Q: What does r2SCAN+rVV10 with HSE06 band edges give for interstitial selenium in wurtzite MgSe (growth conditions most conducive to defect formation)?
A: The defect formation energy ΔHD,q (q = +3, EF = EV) is 0.93 eV, the defect formation energy ΔHD,q (q = +2, EF = EV) is 0.41 eV, the defect formation energy ΔHD,q (q = +1, EF = EV) is 0.84 eV, the defect formation energy ΔHD,q (q = 0, EF = EV) is 1.51 eV and the defect formation energy ΔHD,q (q = -2, EF = EV) is 6.92 eV.

Task: estimate the r2SCAN+rVV10 with HSE06 band edges result for a substitutional nitrogen impurity at the tellurium site in monoclinic AcAgCaTe₃ (P2₁/m, No. 11) (2e site at (0.57, 0.25, 0.34), most favorable growth conditions for the defect).
Answer: defect formation energy ΔHD,q (q = +1, EF = EV) 3.59 eV and defect formation energy ΔHD,q (q = -1, EF = EV) 4.06 eV

Q: What does r2SCAN with HSE06 band edges give for a substitutional silicon impurity at the aluminum site in monoclinic Al₄GeO₈ (C2/m, No. 12) (most favourable growth environment for this defect, position 4i, (x, y, z) = (0.46, 0, 0.29)) (remark: further charges may be stable)?
A: The defect formation energy ΔHD,q (q = +1, EF = EV) is -2.61 eV and the defect formation energy ΔHD,q (q = -1, EF = EV) is 8.68 eV.

Q: What does r2SCAN with HSE06 band edges give for a substitutional fluorine impurity at the oxygen site in tetragonal garnet CaGeO₃ (Wyckoff position 16f (0.07, 0.33, 0.03), at the chemical potential limit most favorable to the defect)?
A: The defect formation energy ΔHD,q (q = +1, EF = EV) is -2.31 eV and the defect formation energy ΔHD,q (q = -1, EF = EV) is 6.08 eV.

Task: estimate the r2SCAN with HSE06 band edges result for a substitutional nitrogen impurity at the oxygen site in tetragonal B₂₁CsNa₈O₃₆ (I4̄, No. 82) (8g position, fractional coordinates 0.07, 0.2, 0.53, growth environment where the defect forms most readily).
Answer: defect formation energy ΔHD,q (q = +2, EF = EV) 2.66 eV, defect formation energy ΔHD,q (q = +1, EF = EV) 2.27 eV, defect formation energy ΔHD,q (q = 0, EF = EV) 2.65 eV and defect formation energy ΔHD,q (q = -1, EF = EV) 5.36 eV

Q: What does r2SCAN with HSE06 band edges give for Al on Pb's site in PbTi2O6 (C2/m) (in equilibrium with the phases into which the crystal would decompose)?
A: The defect formation energy ΔHD,q (q = +3, EF = EV) is -1.62 eV, the defect formation energy ΔHD,q (q = 0, EF = EV) is 2.82 eV and the defect formation energy ΔHD,q (q = -1, EF = EV) is 3.61 eV.

Task: estimate the r2SCAN with HSE06 band edges result for a substitutional aluminum impurity at the silicon site in triclinic HfNa₂O₇Si₂ (P1̄, No. 2) (most favourable growth environment for this defect, position 2i, (x, y, z) = (0.27, 0.85, 0.85)).
Answer: defect formation energy ΔHD,q (q = +2, EF = EV) 1.21 eV, defect formation energy ΔHD,q (q = 0, EF = EV) 1.57 eV and defect formation energy ΔHD,q (q = -1, EF = EV) 3.34 eV

Task: estimate the r2SCAN with HSE06 band edges result for a substitutional cerium impurity at the sodium site in antifluorite Na₂S (growth conditions most conducive to defect formation) (remark: further charges may be stable).
Answer: defect formation energy ΔHD,q (q = +3, EF = EV) -3.21 eV, defect formation energy ΔHD,q (q = +2, EF = EV) -3.68 eV and defect formation energy ΔHD,q (q = +1, EF = EV) -1.18 eV